Simulation summary

Task: estimate the DFT-PBE result for Ta5As6 in P63/mcm.
Answer: unit cell volume (Z = 2) 414.6 Å³

Q: What does vdW-DF2 give for Mg2AsCl in P4/mmm?
A: The cell volume V is 89.85 Å³ and the number of formula units Z is 1.

Task: estimate the DFT-PBE result for CsFeS2 in Immm (remark: doubtful: it relaxed to a cell whose proportions differ from the given one's by over 8%).
Answer: volume of the unit cell 476.4 Å³ and number of atoms in the cell 16

Task: estimate the DFT-r2SCAN result for ScV4N5 in R-3m.
Answer: volume of the conventional unit cell (hexagonal axes, 30 atoms) 268.2 Å³

Q: What does DFT-HSE06 give for TiWV2C4 in C2/m?
A: The cell volume V is 149.7 Å³ and the number of atoms in the cell is 16.

Task: estimate the MACE-MPA-0 (machine-learned potential) result for ZrSiC2 in P6_3mc.
Answer: conventional cell volume (Z = 2) 106.6 Å³

Task: estimate the DFT-r2SCAN result for ZrNF in P2_1/m.
Answer: cell volume V (Z = 2) 76.62 Å³ and volume per atom 12.77 Å³

Task: estimate the r2SCAN+rVV10 result for Ni6Zn2B in Fm-3m.
Answer: unit cell volume (36 atoms) 379.8 Å³ and volume per atom 10.55 Å³